Computed values

Task: estimate the DFT (PBEsol) result for C2CaCdO6 (space group R-3) (remark: without LO-TO splitting).
Answer: top zone-centre optical mode 1409 1/cm

Task: estimate the r²SCAN+rVV10 result for GeHfTe3 (space group P21/m).
Answer: computed bandgap energy 0.0 eV

Q: What does rev-vdW-DF2 give for N3OsSr2 (space group Imm2)?
A: The magnetic moment per atom is 0.0 μB/atom.

Task: estimate the PBE+D3(BJ) result for a free-standing 2D crystal of Bi2STe2 (space group R3m) (number of layers: 1).
Answer: cleavage energy 0.5 J/m^2

Task: estimate the HSE06 hybrid DFT result for chromium thiochloride (space group F-43m).
Answer: computed direct band gap 2.91 eV

Q: What does r2SCAN meta-GGA give for F8HfHg2 (space group I-42m)?
A: The ΔH_f is -2.7 eV per atom.

Q: What does HSE06 hybrid DFT give for HfZrI6 (space group P31m)?
A: The cell volume per atom is 46 Å^3/atom.

Q: What does r²SCAN+rVV10 give for the (001) surface of TlAg2AuTe2 (space group C2/m)?
A: The surface energy γ is 0.3 J/m^2.